DFT results

Within r2SCAN meta-GGA, Mg<sub>2</sub>CdS<sub>3</sub> [Fdd2, #43] is found to have a root mean square displacement (RMSD) of Mg along the crystallographic a axis at 298 K of 0.117 angstrom, a root mean square displacement (RMSD) of Mg along the crystallographic b axis at 298 K of 0.113 angstrom, a 298 K rms displacement ⟨u_c²⟩^(1/2) of magnesium atoms of 0.114 angstrom, a root mean square displacement (RMSD) of Cd along the crystallographic a axis at 298 K of 0.126 angstrom, a root mean square displacement (RMSD) of Cd along the crystallographic b axis at 298 K of 0.123 angstrom and a 298 K rms displacement ⟨u_c²⟩^(1/2) of cadmium atoms of 0.125 angstrom.
Within r2SCAN meta-GGA, Cs<sub>2</sub>NaCo(CN)<sub>6</sub> [P2<sub>1</sub>/c, #14] is found to have a root mean square displacement (RMSD) of N along the crystallographic a axis at 298 K of 0.198 angstrom, a root mean square displacement (RMSD) of N along the crystallographic b axis at 298 K of 0.198 angstrom and a 298 K rms displacement ⟨u_c²⟩^(1/2) of nitrogen atoms of 0.197 angstrom.
Within r2SCAN+rVV10, Cs<sub>6</sub>AlSb<sub>3</sub> [P2<sub>1</sub>/m, #11] is found to have a root mean square displacement (RMSD) of Cs along the crystallographic a axis at 298 K of 0.178 angstrom, a root mean square displacement (RMSD) of Cs along the crystallographic b axis at 298 K of 0.165 angstrom, a 298 K rms displacement ⟨u_c²⟩^(1/2) of cesium atoms of 0.177 angstrom, a root mean square displacement (RMSD) of Al along the crystallographic a axis at 298 K of 0.133 angstrom, a root mean square displacement (RMSD) of Al along the crystallographic b axis at 298 K of 0.127 angstrom and a 298 K rms displacement ⟨u_c²⟩^(1/2) of aluminum atoms of 0.131 angstrom.
Ag3VSe3S [R3m] was studied in r2SCAN+rVV10, where its 298 K rms displacement ⟨u_c²⟩^(1/2) of sulfur atoms equals 0.136 angstrom and its r.m.s. amplitude of thermal vibration of S transverse to the c-axis at T = 298 K equals 0.167 angstrom.